First-principles data

compound	space group	theory	result
Ir3Co4Ni	P4mm	MACE-MPA-0 (machine-learned potential)	cell volume V (8 atoms) 99.57 Å³
CaAu2Se2	P-3m1	LDA	cell volume V 112.3 Å³; number of formula units Z 1
Ba2AuIn3Al4	P-4m2	r²SCAN	cell volume V (Z = 1) 255.5 Å³
KLiSiS3	P2_1/c	r²SCAN	cell volume V 598.8 Å³; number of formula units Z 4
CaBi2O4	C2/m	r²SCAN+rVV10	cell volume V 236.6 Å³; number of atoms in the cell 14; volume per atom 16.90 Å³
Tb4MgAs4Te	I-4	r²SCAN	cell volume V (Z = 8) 2018 Å³
PdPt3Ge2Si2	Pm	PBEsol	cell volume V 123.8 Å³; number of atoms in the cell 8; volume per atom 15.48 Å³
B35 iron germanide	-	PBEsol	cell volume V (Z = 3) 82.67 Å³
Au2Pb	Fd-3m	r²SCAN	cell volume V 525.1 Å³; number of atoms in the cell 24
Au4SnIn	Cmmm	SOGGA	cell volume V 224.1 Å³; number of atoms in the cell 12
MgAl2Te4	P-3m1	r²SCAN	cell volume V 223.6 Å³; number of atoms in the cell 7
Y3Ir2Au	P4/mmm	LDA	cell volume V 119.5 Å³; number of formula units Z 1
ZrSnPtSe6	P3m1	LDA	cell volume V (9 atoms) 202.8 Å³
Ti5Ru4Al	P4/mmm	HSE06	cell volume V 145.4 Å³; number of formula units Z 1; volume per atom 14.54 Å³
CaCu5-type YCo5	-	MACE-MPA-0 (machine-learned potential)	cell volume V (Z = 1) 82.99 Å³; volume per atom 13.83 Å³
PbCdTe2	R-3m	PBEsol	cell volume V (hexagonal axes) 361.1 Å³; number of formula units Z 3
scandium tantalate (ScTaO4)	P2_1	CHGNet 0.3.0 (machine-learned potential)	cell volume V (12 atoms) 134.7 Å³
CsRbH4N2	Pm	PET-OMAD-S (machine-learned potential)	cell volume V 127.2 Å³; number of atoms in the cell 8; volume per atom 15.91 Å³
YFe7Co3	R-3c	PBE	cell volume V (hexagonal axes, Z = 6) 898.3 Å³
Mg3Co2O7	P2/c	r²SCAN	cell volume V 226.8 Å³; number of formula units Z 2
NiSn2	Pnma	r²SCAN	cell volume V (Z = 4) 240.7 Å³; volume per atom 20.06 Å³
CsYCdCl6	P312	PBE0-1/3	cell volume V 321.5 Å³; number of formula units Z 1
NbSn	I4/mmm	SevenNet-0 (machine-learned potential)	cell volume V 188.0 Å³; number of formula units Z 4; volume per atom 23.49 Å³
CoIrNi2CuAl5	Pm	SevenNet-0 (machine-learned potential)	cell volume V (10 atoms) 127.0 Å³